Computed values

[r2SCAN] Sr2RhAg3Sn4 (P-4m2), 119Sn Mössbauer effect: mean isomer shift δ with respect to CaSnO3 or SnO2 = 1.99 mm/s
[r2SCAN] Y4NiSn8 (Pmm2), 119Sn Mössbauer effect: mean isomer shift δ with respect to CaSnO3 or SnO2 = 2.07 mm/s